Crystal, Space group, System, lab value, Method, Remark, Result
Sc4Pd3Pt2, C2/m, -, -, r²SCAN, -, mean Bader charge (Sc) 1.61 e; mean Bader charge (Pd) -1.02 e; mean Bader charge (Pt) -1.69 e
Sc3Al5, Pnma, -, -, r²SCAN, -, states at the Fermi level 0.49 per eV per atom
ScNb3O, P4/mmm, -, -, PBEsol, -, net magnetic moment 0.00 μB per atom
Hf3SiC, Pm-3m, -, -, PBEsol, -, bulk modulus 164 GPa
BiGaTe, Cm, point defect H_i, -, HSE06, -, transition level above valence band (+1/-1) 0.88 eV; transition level below conduction band (+1/-1) 0.61 eV
Sc2S2Te, Immm, -, -, QSGW, -, calculated smallest direct gap 2.797 eV
PuRh2Si2, I4/mmm, -, -, TASK, not the ground state, net magnetic moment 1.15 μB per atom
Ti5Mn4Ga, P4/mmm, -, -, r²SCAN, -, calculated band gap 0.00 eV
CdS1−xTex (x = 0.6875)/AlSb heterostructure on AlSb(110), -, -, -, HSE06 + spin-orbit coupling, this method failed a lab check: barrier for electrons, electron barrier from the first layer into the second 0.936 eV
K2AcPuS4, P2/m, -, -, r²SCAN+rVV10, -, net magnetic moment 0.62 μB per atom
Na2Mg(CO3)2, R-3, at a temperature of 300 K, -, r²SCAN, -, isochoric heat capacity 2.60 MJ/(m³ K)
1T-ZrTe2, P-3m1, -, -, rVV10, -, volume 31.3 Å³ per atom
LaPd2Bi, P63/mmc, -, -, r²SCAN, -, colour CIELAB (L*) 65; colour CIELAB (a*) -5; colour CIELAB (b*) -9; colour CIELAB (C*) 10
Sc2IrCu, Fm-3m, "(110) in-plane biaxial strain of +2.4%, no out-of-plane cell relaxation", -, HSE06, -, lowest optical phonon at the zone centre (negative if imaginary) 86.40 cm⁻¹
Ti3Mn2Fe, P4/mmm, -, -, r²SCAN, -, mean Bader basin volume (Ti) 10.3 Å³; mean Bader basin volume (Mn) 16.9 Å³; mean Bader basin volume (Fe) 16.8 Å³
(100)-oriented Tl2PbZrSe4 surface, C2/c, -, -, r²SCAN, -, surface energy 0.19 J/m²
Zr2ZnSi, P2_1/m, -, -, r²SCAN, -, interband ε2 (3 eV) 13; interband ε2 (5 eV) 8.4
Ag2InGaTe2Se2, C2, at 300 K, -, r²SCAN+rVV10, -, median free path (heat carriers) 5.6 nm; median speed (heat carriers) 1.4 km/s; median lifetime (heat carriers) 4.6 ps
CaLa2Fe3O9, Pnma, -, -, r²SCAN+U, -, energy above hull 3 meV/atom; density 5.93 g/cm³
CsWCl6, C2/c, -, density = 3.82 g/cm³ (single crystal), r²SCAN+U+rVV10, -, energy above hull 0.0 meV/atom; density 3.95 g/cm³
Ti3Pt4Zn2, C2/m, -, -, r²SCAN, -, interband ε2 (0.5 eV) 62; interband ε2 (0.75 eV) 46; interband ε2 (1 eV) 39; interband ε2 (1.25 eV) 33; interband ε2 (1.5 eV) 27; interband ε2 (2 eV) 19
Li2CdCl4, Imma, -, -, r²SCAN+rVV10, -, density 3.02 g/cm³; energy above competing phases 5 meV/atom; cohesive energy 3.23 eV/atom
C26H18Cl6FeN10S2, P-1, -, -, r²SCAN + spin-orbit coupling, -, valence spin splitting 0.00 meV; valence spin splitting coefficient α 0.00 eV Å; conduction spin splitting 0.00 meV; conduction spin splitting coefficient α 0.00 eV Å
BaGaAlSe4, P4/nbm, electrons, -, r²SCAN + spin-orbit coupling, -, highest power factor over relaxation time (900 K) 20 ×10¹⁰ W/(m K² s)
C10H8O8Zn, C2/c, -, -, r²SCAN+rVV10, -, "electrons per atom (filled shells, O 2p) 4.7; band centre from the valence band top (filled shells, O 2p) -5.04 eV"
Au3Zn [R1], -, -, -, r²SCAN, -, field gradient Vzz (Zn) 1.80 ×10²¹ V/m²; field gradient's asymmetry (Zn) 0.53; quadrupole coupling size (Zn) 5.31 MHz; highest NQR line (Zn) 1.52 MHz
Mn3Pt, Pmmn, -, "Mn3Pt (Cu3Au type, Pm-3m): ordered moment = 3 μB (for Mn, 77 K, atomically ordered)", r²SCAN, -, largest spin moment within a sphere 3.91 μB
ZrNiRhZn, F-43m, -, -, r²SCAN, -, nearest neighbours (Ni–Zn) 2.67 Å; nearest neighbours (Zr–Ni) 2.67 Å; nearest neighbours (Zr–Rh) 2.67 Å
cubic antiperovskite Ba3BiN, -, -, -, HSE06, -, calculated least direct gap 0.51 eV; calculated band gap with spin-orbit coupling 0.38 eV; calculated least direct gap with spin-orbit coupling 0.38 eV
Sr3In2Si4, C2/m, -, -, r²SCAN, -, calculated band gap 0.00 eV
Sr4SnRuO8, P4/mmm, -, -, r²SCAN, -, bulk modulus 134 GPa
AlNbO4, P2/c, -, -, r²SCAN, -, mean electron effective mass 1.80 electron masses